DFT results

At the r2SCAN level, Sc6AsP2Sb3 in C2/m shows a shortest distance from P to its first shell of neighbours of 2.694 Å and a longest distance from P to its first shell of neighbours of 2.700 Å.